First-principles data

We ran r2SCAN on hexagonal BaAg2 (space group P6/mmm, No. 191) and found that its phonon energy ħω below which 50% of the resistivity ρ(77 K) arises is 7.4 meV.
When monoclinic Zr2NiAs (space group P21/m, No. 11) is calculated with r2SCAN, the phonon energy ħω below which 50% of the resistivity ρ(77 K) arises is 17 meV.
We ran PBEsol+SOC on tetragonal TiPt8 (space group I4/mmm, No. 139) and found that its phonon energy ħω below which 50% of the resistivity ρ(77 K) arises is 13 meV.
We ran r2SCAN on hexagonal YPdZn (space group P-62m, No. 189) and found that its phonon energy ħω below which 50% of the resistivity ρ(77 K) arises is 10 meV.
When hexagonal Sc2AsTe (space group P63/mmc, No. 194) is calculated with PBEsol+SOC, the phonon energy ħω below which 50% of the resistivity ρ(77 K) arises is 16 meV.